First-principles data

Within DFT (r2SCAN), LaCu4Al6 (space group P-6m2) is found to have an E$_{hull}$ of 13 meV atom⁻¹, an atomization energy per atom of 4.10 eV atom⁻¹, a total density of states (TDOS) at E$_F$ of 0.25 per eV per atom, a bare linear specific-heat coefficient γ$_b$ of 6.4 mJ/(mol K²) and a volumetric mass density of 5.30 g/cm3. RbCr4TiSe8 (space group C2/m) was studied in DFT (r2SCAN), where its E$_{hull}$ equals 14 meV atom⁻¹, its atomization energy per atom equals 3.87 eV atom⁻¹, its total density of states (TDOS) at E$_F$ equals 0.15 per eV per atom, its bare linear specific-heat coefficient γ$_b$ equals 4.9 mJ/(mol K²) and its volumetric mass density equals 5.20 g/cm3. NiCoFeMn (space group I$\bar{4}$m2) (at p = 6 GPa) was studied in PBEsol+DMFT, where its Sommerfeld parameter γ equals 58.52 mJ/(mol K²). Within PBEsol+DMFT, Al$_2$Ti$_5$Mg (space group Cmmm) is found to have a Sommerfeld parameter γ of 29.608 mJ/(mol K²).